DFT results

When CuNiPt2O6 (Cmmm) is calculated with r²SCAN+U (remark: elastically unstable), the crystallographic density Dx is 9.59 g/cm3.
When Ga₂PtS₆Si (P2₁/c) is calculated with r²SCAN+rVV10, the crystallographic density Dx is 4.45 g/cm3, the signed distance to the hull of all other phases (positive above) is 20 meV atom⁻¹ and the E_coh is 4.26 eV atom⁻¹.
When MoNb (Pm3̄m) (uniaxially strained by -1% along [110]) is calculated with PBEsol, the crystallographic density Dx is 9.672 g/cm3, the mean distance to the closest neighbouring atom is 2.747 Å, the shortest bond length from Nb to its first coordination sphere is 2.747 Å, the longest center-to-vertex distance in the Nb coordination polyhedron is 2.776 Å and the mean lateral strain ε_lat is 0.352 %.
We ran r²SCAN+rVV10 on a-Si₂₁.₂La₁₀Zr₇.₃O₃₉.₉N₂₁.₅ (remark: a learned potential made the glass) and found that its mass density ρm is 4.37 g/cm3.
We ran r2SCAN on Mo₂V (I4/mmm) and found that its crystallographic density Dx is 9.104 g/cm3, its mean distance to the closest neighbouring atom is 2.671 Å, its a-axis length is 3.091 Å, its cell length c is 9.269 Å and its mean bond length between the Mo site and its 14 nearest neighbours is 2.855 Å.
We ran r2SCAN on Br₄CuSr (I4/mcm) and found that its crystallographic density Dx is 4.379 g/cm3, its mean distance to the closest neighbouring atom is 2.562 Å, its a-axis length is 7.303 Å, its cell length c is 13.39 Å and its avg. 1NN shell distance (Br site) is 2.440 Å.
We ran r2SCAN on InSc₈Zr₂ (C2/m) and found that its crystallographic density Dx is 4.13 g/cm3.
When C₅N₃Ti₁₆ (Cm) is calculated with r2SCAN, the crystallographic density Dx is 4.67 g/cm3, the signed distance to the hull of all other phases (positive above) is 34 meV atom⁻¹, the E_coh is 6.29 eV atom⁻¹ and the total density of states (TDOS) at EF is 0.63 per eV per atom.